Simulation summary

Calculations on 1T-PtSe2 with PBE+D3(BJ) yield a volume of the unit cell of 59.20 Å³ and a number of atoms in the cell of 3.

Calculations on Fe2CrMn (space group Fm-3m, No. 225) with DFT-r2SCAN (remark: doubtful) yield a cell volume of 196.2 Å³, a number of atoms in the cell of 16 and a volume per atom of 12.26 Å³.

With DFT-r2SCAN, we obtain for LiCaFeF6 (space group P312, No. 149) a unit-cell volume (Z = 1) of 110.9 Å³ and a volume per atom of 12.32 Å³.

Calculations on Sr5Zn4Al (space group P4/mmm, No. 123) with DFT-PBEsol yield a conventional cell volume (10 atoms) of 284.0 Å³.